DFT results

With r2SCAN+rVV10, we obtain for As1 La1 Te1 (P4/nmm, #129) an EFG Vzz (La) of 3.45 ×10²¹ V/m², a lanthanum electric field gradient (EFG) asymmetry parameter of 0.00, a magnitude of CQ(La) of 17.2 MHz, a La NQR frequency ν_NQR (highest line) of 3.69 MHz, an EFG Vzz (As) of -34.9 ×10²¹ V/m² and an arsenic electric field gradient (EFG) asymmetry parameter of 0.00.